{"formula": "Ba₂GdSbO₆", "sg": "#225", "xc": "PBEsol", "conventional cell volume [Å³]": 605.5, "number of atoms in the cell": 40}
{"formula": "Be2ScF7", "sg": "Cmmm", "xc": "PBE", "conventional cell volume (Z = 4) [Å³]": 763.2}
{"formula": "BaCdO2", "sg": "P3121", "xc": "r2SCANh", "conventional cell volume [Å³]": 233.8, "number of formula units Z": 3, "volume per atom [Å³]": 19.48}
{"formula": "Hf₃GeO₈", "sg": "#71", "xc": "PBEsol", "conventional cell volume [Å³]": 279.0, "number of formula units Z": 2}
{"formula": "CoCO3", "sg": "R-3c", "xc": "PBE0", "conventional cell volume (hexagonal axes) [Å³]": 281.7, "number of formula units Z": 6, "volume per atom [Å³]": 9.390}
{"formula": "NaBeBN₂", "sg": "#46", "xc": "r2SCAN", "conventional cell volume (20 atoms) [Å³]": 203.4}
{"formula": "ordered Ta₀.₅Nb₀.₅WC", "sg": "#6", "xc": "r2SCAN+rVV10", "conventional cell volume [Å³]": 78.34, "number of atoms in the cell": 6}
{"formula": "Tb₂FeAlO₆", "sg": "#14", "xc": "PBE+U", "conventional cell volume [Å³]": 222.0, "number of atoms in the cell": 20}
{"formula": "LuZr₃", "sg": "#187", "xc": "HISS+SOC", "conventional cell volume [Å³]": 100.3, "number of atoms in the cell": 4, "volume per atom [Å³]": 25.07}
{"formula": "LuScCu₂O₂Se₂", "sg": "#99", "xc": "HSE06", "conventional cell volume [Å³]": 123.9, "number of atoms in the cell": 8}
{"formula": "Pt₂AgGa₂", "sg": "#127", "xc": "r2SCAN", "conventional cell volume (10 atoms) [Å³]": 157.5}
{"formula": "InB₂N₂P", "sg": "#8", "xc": "PET-OMat-S (machine-learned potential)", "conventional cell volume [Å³]": 373.8, "number of formula units Z": 4}